{"compound": "yttrium manganese fluoride (Y2MnF8)", "space_group": "C2/m", "method": "r2SCAN+U", "entropy of lattice vibrations at 50 K [J/(mol K)]": 15, "entropy of lattice vibrations at 100 K [J/(mol K)]": 62, "entropy of lattice vibrations at 200 K [J/(mol K)]": 170, "entropy of lattice vibrations at 298 K [J/(mol K)]": 257, "entropy of lattice vibrations at 600 K [J/(mol K)]": 434, "entropy of lattice vibrations at 1000 K [J/(mol K)]": 571}
{"compound": "calcium manganese oxide (Ca3Mn2O7)", "space_group": "Cmc2_1", "method": "r2SCAN+U", "entropy of lattice vibrations at 50 K [J/(mol K)]": 7, "entropy of lattice vibrations at 100 K [J/(mol K)]": 41, "entropy of lattice vibrations at 200 K [J/(mol K)]": 133, "entropy of lattice vibrations at 298 K [J/(mol K)]": 216, "entropy of lattice vibrations at 600 K [J/(mol K)]": 397, "entropy of lattice vibrations at 1000 K [J/(mol K)]": 542}
{"compound": "silver phosphate (Ag3PO4)", "space_group": "C2/c", "method": "r2SCAN", "entropy of lattice vibrations at 50 K [J/(mol K)]": 40.0, "entropy of lattice vibrations at 100 K [J/(mol K)]": 92.8, "entropy of lattice vibrations at 200 K [J/(mol K)]": 170.4, "entropy of lattice vibrations at 298 K [J/(mol K)]": 226.4, "entropy of lattice vibrations at 600 K [J/(mol K)]": 344.8, "entropy of lattice vibrations at 1000 K [J/(mol K)]": 440.8, "observed": "Ag3PO4 (cubic, P-43n): standard entropy = 258 J/(mol K) (298 K)"}
{"compound": "IrSbS", "space_group": "Pca2_1", "method": "r2SCAN", "entropy of lattice vibrations at 50 K [J/(mol K)]": 5.7, "entropy of lattice vibrations at 100 K [J/(mol K)]": 23.4, "entropy of lattice vibrations at 200 K [J/(mol K)]": 58.5, "entropy of lattice vibrations at 298 K [J/(mol K)]": 84.3, "entropy of lattice vibrations at 600 K [J/(mol K)]": 133.8, "entropy of lattice vibrations at 1000 K [J/(mol K)]": 171.3}
{"compound": "B19 TiAu", "space_group": "Pmma", "method": "r2SCAN", "entropy of lattice vibrations at 50 K [J/(mol K)]": 9.6, "entropy of lattice vibrations at 100 K [J/(mol K)]": 28.4, "entropy of lattice vibrations at 200 K [J/(mol K)]": 57.0, "entropy of lattice vibrations at 298 K [J/(mol K)]": 75.6, "entropy of lattice vibrations at 600 K [J/(mol K)]": 109.6, "entropy of lattice vibrations at 1000 K [J/(mol K)]": 135.0}
{"compound": "KZn2(BO3)Cl2", "space_group": "R32", "method": "r2SCAN", "entropy of lattice vibrations at 50 K [J/(mol K)]": 35.1, "entropy of lattice vibrations at 100 K [J/(mol K)]": 92.7, "entropy of lattice vibrations at 200 K [J/(mol K)]": 182.7, "entropy of lattice vibrations at 298 K [J/(mol K)]": 247.5, "entropy of lattice vibrations at 600 K [J/(mol K)]": 379.8, "entropy of lattice vibrations at 1000 K [J/(mol K)]": 487.8}
{"compound": "terbium iron aluminum sulfide (Tb3FeAlS7)", "space_group": "P6_3", "method": "r2SCAN", "entropy of lattice vibrations at 50 K [J/(mol K)]": 40, "entropy of lattice vibrations at 100 K [J/(mol K)]": 119, "entropy of lattice vibrations at 200 K [J/(mol K)]": 262, "entropy of lattice vibrations at 298 K [J/(mol K)]": 366, "entropy of lattice vibrations at 600 K [J/(mol K)]": 564, "entropy of lattice vibrations at 1000 K [J/(mol K)]": 714}
{"compound": "potarite (PdHg)", "space_group": "P4/mmm", "method": "r2SCAN", "entropy of lattice vibrations at 50 K [J/(mol K)]": 16.6, "entropy of lattice vibrations at 100 K [J/(mol K)]": 41.2, "entropy of lattice vibrations at 200 K [J/(mol K)]": 72.8, "entropy of lattice vibrations at 298 K [J/(mol K)]": 92.0, "entropy of lattice vibrations at 600 K [J/(mol K)]": 126.6, "entropy of lattice vibrations at 1000 K [J/(mol K)]": 152.0}
{"compound": "gold chromium telluride (AuCrTe4)", "space_group": "P2/m", "method": "r2SCAN+rVV10", "entropy of lattice vibrations at 50 K [J/(mol K)]": 43.2, "entropy of lattice vibrations at 100 K [J/(mol K)]": 106.8, "entropy of lattice vibrations at 200 K [J/(mol K)]": 195.6, "entropy of lattice vibrations at 298 K [J/(mol K)]": 252.0, "entropy of lattice vibrations at 600 K [J/(mol K)]": 354.6, "entropy of lattice vibrations at 1000 K [J/(mol K)]": 430.8}
{"compound": "CsTmCdTe3", "space_group": "Cmcm", "method": "r2SCAN+rVV10", "entropy of lattice vibrations at 50 K [J/(mol K)]": 64.8, "entropy of lattice vibrations at 100 K [J/(mol K)]": 141.6, "entropy of lattice vibrations at 200 K [J/(mol K)]": 237.0, "entropy of lattice vibrations at 298 K [J/(mol K)]": 295.2, "entropy of lattice vibrations at 600 K [J/(mol K)]": 399.0, "entropy of lattice vibrations at 1000 K [J/(mol K)]": 475.2}
{"compound": "lanthanum vanadium oxide (La5V2O12)", "space_group": "C2", "method": "r2SCAN+U", "entropy of lattice vibrations at 50 K [J/(mol K)]": 30, "entropy of lattice vibrations at 100 K [J/(mol K)]": 108, "entropy of lattice vibrations at 200 K [J/(mol K)]": 277, "entropy of lattice vibrations at 298 K [J/(mol K)]": 418, "entropy of lattice vibrations at 600 K [J/(mol K)]": 712, "entropy of lattice vibrations at 1000 K [J/(mol K)]": 944}
{"compound": "calcium iron silicide (CaFe2Si2)", "space_group": "I4/mmm", "method": "r2SCAN", "entropy of lattice vibrations at 50 K [J/(mol K)]": 5.0, "entropy of lattice vibrations at 100 K [J/(mol K)]": 28.0, "entropy of lattice vibrations at 200 K [J/(mol K)]": 81.5, "entropy of lattice vibrations at 298 K [J/(mol K)]": 123.0, "entropy of lattice vibrations at 600 K [J/(mol K)]": 204.5, "entropy of lattice vibrations at 1000 K [J/(mol K)]": 267.0}